DFT results

Within linear response in LDA, LaPd3S4 (space group Pm-3n) is found to have a maximum Stoner product Iχ_0 of 0.35.